Simulation summary

C14H20Cl4N2O4U (P-1) by r²SCAN+rVV10 => valence-band separation Ev1 − Ev2 0.39 eV
Sr5VN5 (Pbcm) by DFT-r2SCAN => calculated band gap 1.78 eV
V2MoS4Se2 (P-6m2) by rev-vdW-DF2 => calculated band gap 0.00 eV
ZrTiC (P-62m) by DFT-PBEsol => ΔHf -0.40 eV atom⁻¹
Zr4NSe5 (C2/m) by DFT-r2SCAN => number of 4d electrons per zirconium atom in filled states 2.6, normalized first moment of the occupied Zr 4d projected density of states about EF -2.99 eV, number of 2p electrons per nitrogen atom in filled states 4.1, normalized first moment of the occupied N 2p projected density of states about EF -4.96 eV, number of 4p electrons per selenium atom in filled states 4.5, normalized first moment of the occupied Se 4p projected density of states about EF -3.13 eV
Y3VO6 (R-3) by DFT-r2SCAN => ΔHf -3.56 eV atom⁻¹
Ag4AuGa (Amm2) by DFT-r2SCAN => real part of the relative permittivity at 633 nm -21, dielectric loss factor ε″ at 633 nm wavelength 10
NaBaBi (P-62m) by r²SCAN+rVV10 => phonon free energy Fph(50 K) 15 meV per atom, phonon free energy Fph(100 K) 7 meV per atom, phonon free energy Fph(200 K) -25 meV per atom, phonon free energy Fph(298 K) -69 meV per atom, phonon free energy Fph(600 K) -249 meV per atom, phonon free energy Fph(1000 K) -548 meV per atom